DFT results

| Compound | Space group | Case | Functional | Remark | Result | lab value |
|---|---|---|---|---|---|---|
| monoclinic HfO2 | P21/c | Y on Hf's site next to interstitial Li | DFT-HSE06 | - | donor level (0/+) above Ev 0.28 eV; donor level (0/+) below Ec 5.40 eV | - |
| RbSbBrF3 | P-1 | Sn on Sb's site | r2SCAN with HSE06 band edges | - | donor level (0/+) above Ev 1.64 eV; donor level (0/+) below Ec 3.13 eV; acceptor level (-/0) above Ev 1.66 eV; acceptor level (-/0) below Ec 3.12 eV | - |
| ringwoodite (Mg2SiO4) | - | substitutional P on the Si site | DD-RSH-CAM | - | transition level (-/+) above Ev 7.81 eV; transition level (-/+) below Ec 1.38 eV | - |
| orthorhombic Ba(OH)Br | Pnma | H vacancy defect | DFT-HSE06 | - | donor level (0/+) above Ev 0.57 eV; donor level (0/+) below Ec 5.17 eV; acceptor level (-/0) above Ev 2.29 eV; acceptor level (-/0) below Ec 3.46 eV | - |
| double perovskite Sr2MgMoO6 | I4/m | Sr on the Mg site | DFT-HSE06 | - | transition level (0/4+) above Ev 0.98 eV; transition level (0/4+) below Ec 2.56 eV | - |
| wurtzite BeO | P63mc | F on O's site next to a vacancy of Be | DFT-r2SCAN | - | double donor level (+/2+) above Ev -0.69 eV; donor level (0/+) above Ev 0.51 eV; acceptor level (-/0) above Ev 1.23 eV; transition level (3-/-) above Ev 8.37 eV | - |
| diamond-cubic Ge | - | Cu at an interstitial site | DFT-HSE06 | - | donor level (0/+) above Ev 0.77 eV; donor level (0/+) below Ec 0.00 eV | Ge (Fd-3m): defect level above the valence band = 0.23 eV (for Cu, interstitial Cu, deep donor, level H3, p-type, DLTS), defect level above the valence band = 0.23 eV (single crystal, for Cu, interstitial, deep donor, DLTS) |
| cristobalite-like BPO4 | - | substitutional F on the O site | DD-RSH-CAM | - | transition level (-/+) above Ev 7.50 eV; transition level (-/+) below Ec 4.92 eV | - |
| orthorhombic MgSiAsP | I2_12_12_1 | Si vacancy defect | DFT-HSE06 | further charges may be stable | double donor level (+/2+) above Ev 0.70 eV; double donor level (+/2+) below Ec 1.19 eV; donor level (0/+) above Ev 0.72 eV; donor level (0/+) below Ec 1.17 eV; transition level (2-/0) above Ev 1.84 eV | - |
| Y2Se3 | Fddd | F on Se's site, site 32h at 0.12 0.37 0.21 | DD-RSH-CAM | - | donor level (0/+) above Ev 2.40 eV; donor level (0/+) below Ec 0.03 eV | - |
| tetragonal Ca4GeP4 | P4_2/nmc | substitutional La on the Ca site | r2SCAN with HSE06 band edges | further charges may be stable | donor level (0/+) above Ev 0.78 eV; donor level (0/+) below Ec 0.03 eV | - |
| monoclinic Cu2CdSiSeS3 | Cm | S vacancy defect, on the 2a site, fractional coordinates 0.89, 0, 0.74 | DD-RSH-CAM | - | transition level (0/2+) above Ev 0.60 eV; transition level (0/2+) below Ec 2.06 eV; acceptor level (-/0) above Ev 2.56 eV; acceptor level (-/0) below Ec 0.11 eV | - |